Ga2AlP3 (P3m1) was studied in GGA-PBEsol, where its mass per unit volume equals 3.550 g/cm³, its average nearest-neighbor distance equals 2.357 Å, its cell parameter a equals 3.853 Å, its lattice constant c equals 9.435 Å and its mean bond length between the P site and its 4 nearest neighbours equals 2.359 Å.
CoSiP (Pmn21) was studied in r²SCAN, where its mass per unit volume equals 5.07 g/cm³, its energy relative to competing phases equals 156 meV atom⁻¹, its E_coh equals 4.57 eV atom⁻¹ and its density of states at the Fermi energy equals 0.26 per eV per atom.
Tl2HgSe2 (Ibam) was studied in r2SCAN+rVV10, where its mass per unit volume equals 8.33 g/cm³, its energy relative to competing phases equals 72 meV atom⁻¹ and its E_coh equals 2.47 eV atom⁻¹.
Within GGA-PBE, Tl3LuF6 (P21/c) (without spin polarization) is found to have a mass per unit volume of 7.02 g/cm³ and an E_coh of 4.39 eV atom⁻¹.
Within r²SCAN, PbVO3 (P4mm) is found to have a mass per unit volume of 7.44 g/cm³, an energy relative to competing phases of 25 meV atom⁻¹ and an E_coh of 5.33 eV atom⁻¹.
Within r²SCAN, SrHg3 (P63/mmc) is found to have a mass per unit volume of 10.51 g/cm³, an energy relative to competing phases of -16 meV atom⁻¹, an E_coh of 1.26 eV atom⁻¹ and a density of states at the Fermi energy of 0.52 per eV per atom.
Within r2SCAN+U, Sr2FeSbO6 (I4/m) is found to have a mass per unit volume of 5.98 g/cm³ and an energy relative to competing phases of -41 meV atom⁻¹.
Within GGA-PBEsol, Ga2PSb (I-42d) is found to have a mass per unit volume of 5.079 g/cm³, an average nearest-neighbor distance of 2.437 Å, a cell parameter a of 5.777 Å, a lattice constant c of 11.45 Å and a mean bond length between the Sb site and its 4 nearest neighbours of 2.628 Å.